Q: What does HSE12s give for AuPt2Zn (C2/c)?
A: The unit cell volume is 247.1 Å³ and the number of atoms in the cell is 16.

Q: What does rev-vdW-DF2 give for α-MoO3 (Pnma)?
A: The unit cell volume (16 atoms) is 204.3 Å³ and the volume per atom is 12.77 Å³.

Q: What does MACE-MPA-0 (machine-learned potential) give for Ta7Cr (Pmmm)?
A: The unit cell volume is 138.9 Å³ and the number of formula units Z is 1.

Task: estimate the GGA-PBEsol result for AuZnInSe3 (Cm).
Answer: unit cell volume 305.7 Å³ and number of atoms in the cell 12

Q: What does PET-OMat-S (machine-learned potential) give for TiNb2NiCu6 (P4mm)?
A: The unit cell volume (10 atoms) is 135.6 Å³.

Q: What does GGA-PBEsol give for CO8Si3 (C2)?
A: The unit cell volume (Z = 2) is 280.9 Å³ and the volume per atom is 11.71 Å³.

Task: estimate the GFN1-xTB (tight binding) result for GeSi2 (Imma).
Answer: unit cell volume (12 atoms) 272.1 Å³

Q: What does r²SCAN+D3(BJ) give for Cl6Cu2Te (R-3)?
A: The unit cell volume (hexagonal axes, Z = 3) is 634.7 Å³ and the volume per atom is 23.51 Å³.

Task: estimate the r²SCAN result for Ba3O8Ta2 (I4_1/a).
Answer: unit cell volume (Z = 8) 1657 Å³

Task: estimate the r²SCAN+rVV10 result for C5H8N2S (Cmcm).
Answer: unit cell volume 602.9 Å³ and number of formula units Z 4

Q: What does r²SCAN give for In3Pd3Sr (P6_3/m)?
A: The unit cell volume (14 atoms) is 322.6 Å³.

Q: What does LDA give for orthorhombic Al2O12W3?
A: The unit cell volume is 1019 Å³, the number of formula units Z is 4 and the volume per atom is 14.98 Å³.

Q: What does r²SCAN give for AlNbO4 (P2/c)?
A: The unit cell volume (12 atoms) is 120.4 Å³.

Task: estimate the EAM (force field) result for FeMo2NiTa2 (C2/m).
Answer: unit cell volume 182.1 Å³ and number of atoms in the cell 12

Task: estimate the MACE-MPA-0 (machine-learned potential) result for CdCsNaO2 (C2/m).
Answer: unit cell volume 414.9 Å³ and number of atoms in the cell 20

Q: What does HSE give for MoSiTi (Fmmm)?
A: The unit cell volume (Z = 8) is 350.4 Å³ and the volume per atom is 14.60 Å³.